[PBEsol0] ZnHfO3 (space group R-3): theoretical band gap = 6.5 eV
[r2SCAN+rVV10] CsAuCl4 (space group C2/c), (001) surface, ending in half a plane of Cs over Cl: outward displacement of the outermost Cs atoms relative to the slab centre = -0.37 Å